## Cu₂ErGe₂ in I4/mmm
r²SCAN results
plasma frequency: 4.72 eV
√⟨v_F²⟩: 8.35 ×10⁵ m/s
figure of merit ρ0λ: 19.2 ×10⁻¹⁶ Ω m²
lowest Drude plasma frequency: 4.25 eV
maximum plasma energy ħω_p: 4.94 eV
product of resistivity and electron mean free path along the most favourable axis: 18.9 ×10⁻¹⁶ Ω m²

## GaN₄SbZn₂ in Pmn2₁
r²SCAN results
E_f: -0.15 eV/atom

## germanium, Co diffusing interstitially, 1+ charge state, unpaired electrons: 2
r²SCAN results
remark: The search reached its limit of time before it had tried every likely hop, so a lower path is likelier than usual
Em (3D): 0.35 eV

## CaPr₂S₃ in P3̄m1, keeping the CaLu₂S₃ lattice
r²SCAN results
average DOS within approximately ±0.2 eV of the Fermi level: 1.217 states/eV per atom
spin polarization near the Fermi level: 82.48 %
maximum local spin moment: 2.200 μB

## AuPd₅Sb in P4/mmm
r²SCAN results
remark: metallic, and in good metals electrons carry most of the heat
ratio of bulk to shear moduli (K/G): 3.71
longitudinal sound velocity: 4.22 km s⁻¹
transverse elastic wave velocity vt: 1.88 km s⁻¹
average sound velocity: 2.12 km s⁻¹
Debye temperature θD: 245 K
lower limit of lattice thermal conductivity: 0.67 W m-1 K-1

## Fe₃W in Immm
r²SCAN results
total DOS at the Fermi energy calculated with SOC: 0.50 per eV per atom
atomisation energy per atom including spin-orbit effects: 5.22 eV/atom

## BaLaAlO4 in P212121, electrons
r²SCAN+SOC results
Seebeck coefficient α for a doping density of 1e+18/cm³ at 300 K: -634 μV/K
Seebeck coefficient α for a doping density of 1e+19/cm³ at 300 K: -436 μV/K
Seebeck coefficient α for a doping density of 1e+20/cm³ at 300 K: -242 μV/K
Seebeck coefficient α for a doping density of 1e+21/cm³ at 300 K: -87 μV/K

## Li₂PaTe₃ in C2/m
r²SCAN+rVV10 shifted to the HSE06 gap results
n(0): 2.63
electronic contribution to the dielectric constant: 6.90
real part of the complex refractive index at 589 nm: 2.83
birefringence Δn at long wavelengths: 0.081
birefringence value (Δn) at λ = 589 nm: 0.087
threshold energy for direct absorption of 1 per micrometer: 1.99 eV